First-principles data

| Crystal | Space group | Functional | Unit cell volume [Å³] | Number of atoms in the cell | Volume per atom [Å³] |
|---|---|---|---|---|---|
| monoclinic GaRuO3 | P2/c, monoclinic | r²SCAN | 804.0 | 80 | 10.05 |